In on a lattice site paired with S on a lattice site in diamond-cubic germanium (space group Fd$\bar{3}$m) was studied in HSE (remark: shallow levels aren't counted), where its highest stable charge equals 1 e.
Sr at the Zr position paired with Sr at the Zr position in monoclinic zirconia (space group P2$_1$/c) was studied in HSE (remark: the host may rearrange around Sr_Zr–Sr_Zr(0); shallow levels aren't counted), where its highest stable charge equals 0 e.
Te on As's site next to a vacancy of Ga in zinc-blende GaAs (space group F-43m) was studied in HSE (remark: shallow levels aren't counted), where its highest stable charge equals 0 e and its lowest stable charge equals -2 e.
A missing Sn atom paired with a missing Sn atom in tetragonal tin monoxide was studied in HSE (remark: the host may rearrange around v_Sn–v_Sn(-2); shallow levels aren't counted), where its highest stable charge equals -2 e.
Within HSE, Ge at the In position paired with Mg at the In position in cubic indium oxide (remark: shallow levels aren't counted) is found to have a highest stable charge of 1 e and a lowest stable charge of 0 e.
Within HSE, F on O's site next to a vacancy of Hf in monoclinic HfO2 (space group P21/c) (remark: the host may rearrange around F_O–v_Hf(+2); a lower state of F_O–v_Hf(+2) may be missing; shallow levels aren't counted) is found to have a highest stable charge of 2 e.
Within HSE, Y at the Ti position paired with Y at the Ti position in anatase (titanium dioxide) (remark: the host may rearrange around Y_Ti–Y_Ti(+2); shallow levels aren't counted) is found to have a highest stable charge of 2 e.
Sc at the Hf position in ordered Hf$_{0.5}$Zr$_{0.5}$O$_2$ (space group Pc) (ordered alloy phase) was studied in HSE (remark: the host may rearrange around Sc_Hf(+1); shallow levels aren't counted), where its highest stable charge equals 1 e.
B at the Si position paired with Hf at the Si position in alpha-quartz silica was studied in HSE (remark: the host may rearrange around B_Si–Hf_Si(+1); shallow levels aren't counted), where its highest stable charge equals 1 e.
Within HSE, In at the Sn position paired with Zn at the Sn position in rutile tin dioxide (remark: the host may rearrange around In_Sn–Zn_Sn(0); shallow levels aren't counted) is found to have a highest stable charge of 0 e.
A Si-on-N antisite defect paired with a H interstitial defect in beta-silicon nitride was studied in HSE (remark: shallow levels aren't counted), where its highest stable charge equals 2 e and its lowest stable charge equals -2 e.
Within HSE, C at the Ga position paired with Zn at the Ga position in wurtzite gallium nitride (space group P6$_3$mc) (remark: shallow levels aren't counted) is found to have a highest stable charge of 1 e and a lowest stable charge of 0 e.